Computed values

Crystal	Symmetry	System	Method	Longest center-to-vertex distance in the C coordination polyhedron [Å]	Relative volume change [%]
Ge5Si2C	Cmm2	at 12 GPa	r²SCAN	2.046	-9.705